Simulation summary

La₂ScMg₆ (P6/mmm)
functional: r2SCAN meta-GGA
energy above hull: 70 meV/atom
cohesive energy: 2.53 eV/atom
states at Fermi level: 0.89 per eV per atom
unenhanced Sommerfeld coefficient: 18.90 mJ/(mol K²)
density: 3.23 g/cm³

ZrCuIn (P6̄2m)
functional: r2SCAN meta-GGA
energy above hull: 17 meV/atom
cohesive energy: 4.31 eV/atom
states at Fermi level: 0.37 per eV per atom
unenhanced Sommerfeld coefficient: 2.61 mJ/(mol K²)
density: 8.10 g/cm³

CuAgAu2 (P4/mmm)
functional: r2SCAN meta-GGA
energy above hull: 45 meV/atom
cohesive energy: 3.43 eV/atom
states at Fermi level: 0.27 per eV per atom
unenhanced Sommerfeld coefficient: 2.52 mJ/(mol K²)
density: 14.65 g/cm³
formation energy with spin-orbit coupling: -0.031 eV/atom

Sr₂CoPtN (P4/mmm)
functional: r2SCAN meta-GGA
energy above hull: 52 meV/atom
cohesive energy: 4.42 eV/atom
states at Fermi level: 0.03 per eV per atom
unenhanced Sommerfeld coefficient: 0.40 mJ/(mol K²)
density: 7.28 g/cm³
formation energy with spin-orbit coupling: -0.633 eV/atom